First-principles data

vdW-DF2 run on GdCu2 intermetallic (space group No. 74) (remark: other calculations of this phase find no net moment) finished: magnetic moment per formula unit = 7.13 μB
r2SCAN+rVV10 run on Pd2Se3Cl (space group No. 2) finished: magnetic moment per formula unit = 0.00 μB